Calculated properties

When the Pa(101)/AcOBr(001) contact is calculated with r2SCAN+rVV10 with HSE06 band edges (remark: this method failed a lab check: a barrier's change between two metals on one substrate), the electron barrier is 0.868 eV and the hole barrier is 4.31 eV.
We ran DFT (r2SCAN) on PtAsO4 (space group I41md) and found that its absorption of a small sphere in water (400 to 700 nm) is 22 μm²/μm³ and its absorption of a small sphere in water (700 to 1350 nm) is 13 μm²/μm³.
When the monoclinic Ba₂PdAs₂(100) surface (space group C2/m, #12) (Ba termination above As) is calculated with r2SCAN+rVV10, the surface energy is 0.95 J/m2.
When CrNi2Rh5 (space group I4/mmm) is calculated with DFT (r2SCAN), the width of hyperbolic range is 0.00 eV and the mean interband ε2 from 800 to 2500 nm is 70.